Calculated properties

| Formula | Space group | Functional | Result |
|---|---|---|---|
| tetragonal Ga$_{3}$NAs$_{2}$ | #119 | PBEsol | lowest optical phonon at the zone centre (negative if imaginary) 63.90 cm⁻¹; mean linear thermal expansion coefficient at 300 K 7.223 10⁻⁶/K; mean Grüneisen parameter at 300 K 0.962; heat capacity at constant pressure at 300 K 134.94 J/(mol K); entropy at 298.15 K 174.96 J/(mol K) |
| D022 NbPd3 | I4/mmm | PBEsol | lowest optical phonon at the zone centre (negative if imaginary) 154.9 cm⁻¹; mean linear thermal expansion coefficient at 300 K 8.904 10⁻⁶/K; thermal expansion coefficient across the c axis at 300 K 7.477 10⁻⁶/K; thermal expansion coefficient along the c axis at 300 K 11.76 10⁻⁶/K; mean Grüneisen parameter at 300 K 2.288; heat capacity at constant pressure at 300 K 98.12 J/(mol K) |